Computed values

DFT (r2SCAN) gives HfZrPt4Al2 (space group P-6m2) a plasma frequency of 4.18 eV, a rms Fermi velocity of 4.73 ×10⁵ m/s, a resistivity times mean free path of 15.2 ×10⁻¹⁶ Ω m², a lowest plasma frequency of 2.86 eV, a highest plasma frequency of 4.71 eV and a resistivity times mean free path along best axis of 12.4 ×10⁻¹⁶ Ω m².